First-principles data

AgGaPdPt (I4/mmm) by r2SCAN => unit cell volume 244.8 Å³, number of atoms in the cell 16
GaAlP2 (R3m) by CHGNet 0.3.0 (machine-learned potential) => unit cell volume (hexagonal axes) 501.6 Å³, number of formula units Z 6